Calculated properties

With DFT (PBEsol), we obtain for orthorhombic WCrB₂ [Amm2, orthorhombic] a conventional cell volume of 74.24 Å³ and a number of atoms in the cell of 8.

With DFT (PBEsol), we obtain for orthorhombic GaIn₄Sb₃As₂ [Imm2, orthorhombic] a unit cell volume of 611.8 Å³ and a number of atoms in the cell of 20.

Calculations on MoMn2Al5 [I4/mmm] with SevenNet-l3i5 (machine-learned potential) yield a cell volume of 223.0 Å³, a number of formula units Z of 2 and a volume per atom of 13.94 Å³.

With r2SCAN+U, we obtain for MnVO2F4 [P1] a volume of the unit cell (8 atoms) of 97.28 Å³.